Calculated properties

Au5CuLa6 (Immm) / r²SCAN / 450 nm reflectance: 45 % / 550 nm reflectance: 69 % / 633 nm reflectance: 57 % / 650 nm reflectance: 56 %
PdF2-type magnesium fluoride / r²SCAN / electronic dielectric constant: 2.05 / lattice contribution to the static dielectric constant: 6.79 / index of refraction (n): 1.43 / n_max − n_min: 0.000 / below-bandgap Fresnel reflectance: 0.031 / electronic part of the polarisability (α_el): 1.85 Å³ per formula unit [experimental value: MgF2 (P42/mnm): refractive index 1.39 (at 500 nm, wavelength approximate), size of the birefringence 0.012 (single crystal, green light, optically positive); MgF2 (rutile, P42/mnm): electronic permittivity 1.91]
double perovskite Sc2MnNiO6, temperature: 600 K / r²SCAN+U / median phonon MFP for thermal transport: 8.4 nm / median heat-carrier speed: 3.9 km/s / median relaxation time τ of the heat carriers: 2.0 ps
chalcopyrite SnBeP2 / r²SCAN+rVV10 / ΔE_f: -0.30 eV per atom